Simulation summary

## monoclinic Ba$_{3}$O$_{8}$Sn$_{2}$Sr (space group Cm, no. 8)
SevenNet-l3i5 (machine-learned potential) results
cell volume V: 468.4 Å³
number of formula units Z: 2

## tetragonal Ga$_{2}$Se$_{3}$ (space group I4$_{1}$md, no. 109)
DFT-PBEsol results
cell volume V: 550.7 Å³
number of formula units Z: 4

## tetragonal GeHf$_{2}$O$_{8}$Si (space group I$\bar{4}$, no. 82)
DFT-r2SCAN results
cell volume V: 239.5 Å³
number of atoms in the cell: 24

## rhombohedral Ga$_{4}$InN$_{5}$ (space group R$\bar{3}$m, no. 166)
DFT-PBEsol results
cell volume V (hexagonal axes, 30 atoms): 300.5 Å³

## rhombohedral Cs$_{4}$CuRbSb$_{2}$ (space group R$\bar{3}$m, no. 166)
PET-OMAD-S (machine-learned potential) results
cell volume V (hexagonal axes): 1004 Å³
number of formula units Z: 3

## ZrWTi2C4 (space group I-4m2)
DFT-r2SCAN results
cell volume V: 173.4 Å³
number of atoms in the cell: 16

## cubic CsO$_{6}$Se$_{2}$ (space group Fd$\bar{3}$m, no. 227)
DFT-r2SCAN results
cell volume V: 941.1 Å³
number of atoms in the cell: 72

## tetragonal Ga$_{2}$N$_{4}$ScY (space group P4mm, no. 99)
DFT-r2SCAN results
cell volume V: 92.61 Å³
number of atoms in the cell: 8

## orthopyroxene GeMnO$_{3}$
r²SCANh results
cell volume V (80 atoms): 972.8 Å³

## hexagonal B$_{2}$CsNa$_{2}$Pt$_{6}$Sr (space group P6/mmm, no. 191)
DFT-r2SCAN results
cell volume V (Z = 1): 223.7 Å³

## trigonal Be$_{2}$Si$_{2}$TaY (space group P$\bar{3}$m1, no. 164)
DFT-PBEsol results
cell volume V (6 atoms): 86.93 Å³

## orthorhombic As$_{3}$CsFeMn$_{3}$ (space group Pmm2, no. 25)
r²SCAN+rVV10 results
cell volume V: 178.7 Å³
number of atoms in the cell: 8